Simulation summary

According to mBEEF, Co1 Ir2 Zr1 (P4/mmm) ((100) biaxial strain, ε = -1.2%) has an atomic volume of 14.0 A^3/atom.

According to r²SCAN+rVV10, the (301) surface of Bi2SeS2 (Pnma) has a surface energy of 0.33 J/m².

According to r²SCAN+rVV10, Cl3 Fr1 Yb1 (Pm-3m) has a one-dimensional rms displacement of Fr atoms at 0 K of 0.045 Å, a one-dimensional rms displacement of Yb atoms at 0 K of 0.037 Å and a one-dimensional rms displacement of Cl atoms at 0 K of 0.069 Å.

According to r2SCAN meta-GGA, the (010) face of Ca3 Ir1 O6 (P21/c) (outermost layer O, subsurface O, from the bulk band edges) has a surface electron affinity χ of 5.06 eV.